First-principles data

rhombohedral Y2GeCl2 (space group R-3m, No. 166) was studied in G0W0@r2SCAN, where its electron energy at the onset of rapid impact ionization from G0W0 equals 3.7 eV, its calculated Eg (G0W0, as used in the ionization rates) equals 0.74 eV and its hot-electron lifetime 15 eV above the conduction band edge (G0W0) equals 0.48 fs.